Compound, Space group, Functional, Result
Li1 Na2 O4 Ta1, No. 15, DFT (PBE), unit cell volume (32 atoms) 364.5 Å³
Hf1 K3 Mn2 O6, No. 5, r²SCAN+U, unit cell volume 327.1 Å³; number of atoms in the cell 24
As1 Co1 O2 Sr1, No. 123, DFT (PBEsol), cell volume (5 atoms) 72.84 Å³
Ga2 Hf4 S1, No. 2, DFT (PBEsol), unit cell volume 128.5 Å³; number of atoms in the cell 7
Ga2 Hf5 N3, No. 166, r2SCAN meta-GGA, "unit cell volume (hexagonal axes, 30 atoms) 437.4 Å³"
In3Y4BN8, P3m1, r2SCAN meta-GGA, cell volume V 255.6 Å³; number of atoms in the cell 16
Li2CoO3, Fddd, r²SCAN+U, unit-cell volume (96 atoms) 761.3 Å³
ordered Cd0.5Zn0.5S, No. 115, vdW-DF-cx, volume of the conventional unit cell (8 atoms) 176.0 Å³; volume per atom 22.00 Å³
Hf8 N5, No. 115, r2SCAN meta-GGA, conventional cell volume 185.0 Å³; number of formula units Z 1; volume per atom 14.23 Å³
As1 Sb2 Te6 Tl3, No. 12, SevenNet-l3i5 (machine-learned potential), cell volume 810.6 Å³; number of formula units Z 2
Cu5 Ni1, No. 123, PET-OMat-S (machine-learned potential), conventional cell volume 69.46 Å³; number of formula units Z 1; volume per atom 11.58 Å³
O4 Pb1 Zn3, No. 115, HSE06 hybrid DFT, unit cell volume 110.9 Å³; number of formula units Z 1